Computed values

Within DFT-r2SCAN, La₂MnPd₃Ge₄ (space group P4̄m2) is found to have a largest spin moment within a sphere of 3.88 μB.

CaFe₂Ga₂C (space group P4/mmm) was studied in DFT-r2SCAN, where its largest spin moment within a sphere equals 1.99 μB and its best other order less best altermagnet equals -81 meV per magnetic atom.

Li4MnH6 (space group Im-3m) was studied in DFT-r2SCAN, where its largest spin moment within a sphere equals 0.76 μB.

Rb₃MnO₃ (space group P2₁/c) was studied in r2SCAN+U, where its largest spin moment within a sphere equals 3.12 μB and its best other order less best altermagnet equals -27 meV per magnetic atom.